With HSE06, we obtain for a (013)-oriented surface of CaFeOSe in Pnma, #62 (outermost layer O, subsurface Fe, from the bulk band edges) a surface EA of 2.11 eV. Calculations on (NH₄)₂Mn₃(P₂O₇)₂·2H₂O in P2₁/c, #14 with r2SCAN+U+rVV10 yield an electron effective mass of 0.49 mₑ. Calculations on KHg₂NbMo₂Te₃Se₃ in Cm, #8 with r2SCAN+rVV10 yield a heat of formation of -0.61 eV atom⁻¹. Calculations on Ca on Ga's site next to Ge on Ga's site in β-Ga2O3 in C2/m with HSE06 (remark: shallow levels aren't counted) yield a highest stable charge state of 1 e and a lower limit of the stable charge-state range of 0 e. With r2SCAN and HSE06, we obtain for Ca4GdO(BO3)3 in Cm (remark: signs depend on the cell's orientation) a d11 coefficient of 1.9 pC/N, a d12 coefficient of 3.2 pC/N, a d13 coefficient of -3.5 pC/N, a d15 coefficient of 6.1 pC/N, a d24 coefficient of 7.9 pC/N and a d26 coefficient of 12.0 pC/N. Calculations on wurtzite CoO (double counting: following, kelvin: 600) with PBEsol+DMFT at 600 K yield a relative DMFT spectral weight of the magnetic ions at the poorer gap edge (taken as 0 for no gap or a gap set by a wide band) of 0.00 %. With HSE06+BSE, we obtain for PdO2 in P-3m1 a n at 589 nm including e–h interaction of 3.676. With r2SCAN with HSE06 band edges, we obtain for the Ge_Cd defect in chalcopyrite CdGeP₂ in I4̄2d, #122 (at the allowed chemical potentials that minimize its formation energy) an energy of formation for net charge +2 with the electron chemical potential at the VBM of -0.42 eV, an energy of formation for net charge +1 with the electron chemical potential at the VBM of 0.32 eV, an energy of formation for net charge 0 with the electron chemical potential at the VBM of 1.31 eV, an energy of formation for net charge -1 with the electron chemical potential at the VBM of 3.12 eV and an energy of formation for net charge -2 with the electron chemical potential at the VBM of 5.03 eV.